* crystalline Sr on amorphous Al2O3: r2SCAN meta-GGA (remark: a learned potential made the glass) workfunction of the detached gate metal 2.653 eV, work of adhesion W<sub>ad</sub> for rigid separation 2.772 J m-2